{"formula": "orthorhombic Zn₂Al", "sg": "Immm, No. 71", "xc": "SevenNet-l3i5 (machine-learned potential)", "remark": "doubtful: it relaxed to a cell whose proportions differ from the given one's by over 8%", "unit cell volume [Å³]": 95.75, "number of formula units Z": 2, "volume per atom [Å³]": 15.96}
{"formula": "cubic CuZn₃Te₄", "sg": "P4̄3m, No. 215", "xc": "PBEsol", "unit-cell volume [Å³]": 214.8, "number of atoms in the cell": 8}
{"formula": "shcherbinaite (V₂O₅)", "xc": "PET-OMat-S (machine-learned potential)", "remark": "doubtful: it relaxed to a cell whose proportions differ from the given one's by over 8%", "unit-cell volume [Å³]": 198.6, "number of formula units Z": 2, "volume per atom [Å³]": 14.19}
{"formula": "WMoGe2Si2", "sg": "Amm2", "xc": "PBE", "conventional cell volume [Å³]": 348.4, "number of atoms in the cell": 24}